Computed values

orthorhombic cesium tetrathiotungstate (Pnma, #62); r²SCAN+rVV10; mean Bader basin volume (Cs): 37.3 Å³; mean Bader basin volume (W): 15.2 Å³; mean Bader basin volume (S): 35.2 Å³
Y4AsTe3 (Cmmm); r²SCAN+rVV10; reflectance (450 nm): 22 %; reflectance (550 nm): 20 %; reflectance (633 nm): 21 %; reflectance (650 nm): 24 %